DFT results

[revTPSS] Zn₄MoHf (space group F4̄3m): volume of the conventional unit cell = 338.9 Å³, number of formula units Z = 4
[DFT-PBEsol] MoAlNb (space group P3m1): unit cell volume = 48.11 Å³, number of formula units Z = 1, volume per atom = 16.04 Å³
[DFT-r2SCAN] MgCd₅STe₅ (space group Pmm2): volume of the unit cell = 398.1 Å³, number of formula units Z = 1, volume per atom = 33.17 Å³
[DFT-r2SCAN] sodium hexafluoroantimonate(V) (space group Fm3̄m): volume of the conventional unit cell = 566.3 Å³, number of atoms in the cell = 32, volume per atom = 17.70 Å³